DFT results

CoNiGe$_{2}$ [#26] by N12 (remark: doubtful: it relaxed to a cell whose proportions differ from the given one's by over 8%) => conventional cell volume 101.3 Å³, number of formula units Z 2
MgAuZn [Pm] by PET-MAD-S 1.6 (machine-learned potential) => conventional cell volume (Z = 2) 99.56 Å³
SrZn$_{4}$Te$_{5}$ [#156] by r2SCAN+rVV10 => conventional cell volume 631.4 Å³, number of atoms in the cell 20
Ge3Pb5 [R3m] by HSE06 => conventional cell volume (hexagonal axes) 821.1 Å³, number of atoms in the cell 24, volume per atom 34.21 Å³
Ti$_{2}$CS MAX phase by PBE+D3 => conventional cell volume 96.48 Å³, number of atoms in the cell 8
AuSb4 [C2/c] by r²SCAN => conventional cell volume 555.3 Å³, number of formula units Z 4, volume per atom 27.77 Å³
Cs4Na2Y2(O2)F10 [Fmmm] by r2SCAN+rVV10 => conventional cell volume 1500 Å³, number of atoms in the cell 80
LaPt2Cd2 [I4/mmm] by MACE-MPA-0 (machine-learned potential) => conventional cell volume 225.8 Å³, number of formula units Z 2
Sr$_{3}$MoO$_{6}$ [#14] by r²SCAN => conventional cell volume 567.6 Å³, number of atoms in the cell 40
ZrTiO4 [Cmmm] by optB88-vdW => conventional cell volume (12 atoms) 141.9 Å³, volume per atom 11.83 Å³
Ga$_{5}$BAsSb$_{5}$ [#25] by PET-OMat-S (machine-learned potential) => conventional cell volume 322.0 Å³, number of formula units Z 1
Ti$_{3}$W$_{2}$Ru [#123] by SevenNet-0 (machine-learned potential) => conventional cell volume (6 atoms) 92.65 Å³, volume per atom 15.44 Å³
HfZrVS$_{6}$ [#146] by r2SCAN+D3(BJ) => conventional cell volume (hexagonal axes) 563.4 Å³, number of atoms in the cell 27, volume per atom 20.87 Å³
C$_{26}$H$_{18}$Br$_{2}$N$_{2}$Ni [#2] by r2SCAN+rVV10 => conventional cell volume (Z = 1) 538.5 Å³
cesium hexafluorouranate(V) (CsUF$_{6}$) [#148] by SevenNet-0 (machine-learned potential) => conventional cell volume (hexagonal axes, 24 atoms) 502.0 Å³
BiNaF4 [P4/mmm] by SevenNet-l3i5 (machine-learned potential) => conventional cell volume (6 atoms) 87.76 Å³
MgZnYSi2 [Pmmm] by PET-MAD-S 1.6 (machine-learned potential) => conventional cell volume 92.08 Å³, number of formula units Z 1, volume per atom 18.42 Å³
thallium hafnium chloride (Tl$_{2}$HfCl$_{6}$) [#225] by r2SCAN+rVV10 => conventional cell volume 968.8 Å³, number of formula units Z 4
C15 ScAl2 [Fd-3m] by r²SCAN => conventional cell volume 431.4 Å³, number of atoms in the cell 24, volume per atom 17.98 Å³
CoAuTe$_{2}$ [#166] by r²SCAN => conventional cell volume (hexagonal axes) 294.0 Å³, number of atoms in the cell 12
cubanite (CuFe$_{2}$S$_{3}$) by revPBE+D3 (remark: D3 may have made this false; it relaxed far from the starting structure) => conventional cell volume 375.4 Å³, number of formula units Z 4
TiZn$_{8}$In$_{7}$P$_{8}$S$_{8}$ [#160] by B3LYP => conventional cell volume (hexagonal axes) 2294 Å³, number of atoms in the cell 96, volume per atom 23.90 Å³
La2TaAsO8 [Cm] by GGA-PBE => conventional cell volume (Z = 2) 317.7 Å³
CuAu-ordered InGaP$_{2}$ by PET-OMat-S (machine-learned potential) => conventional cell volume 94.22 Å³, number of formula units Z 1